Simulation summary

When AlV2 [No. 63] is calculated with PET-OMat-S (machine-learned potential) (remark: without LO-TO splitting), the top zone-centre optical mode is 377 1/cm. When KNa2VO4 [I-42m] (at 5 GPa) is calculated with vdW-DF3-opt2 (remark: without LO-TO splitting), the top zone-centre optical mode is 828 1/cm. When NiPtIr2 [No. 119] is calculated with DFT-r2SCAN (remark: without LO-TO splitting), the top zone-centre optical mode is 222 1/cm. When Ge3Si2C [P3m1] (+0.5% biaxial strain in the (10-10) plane) is calculated with SevenNet-0 (machine-learned potential) (remark: without LO-TO splitting), the top zone-centre optical mode is 673 1/cm.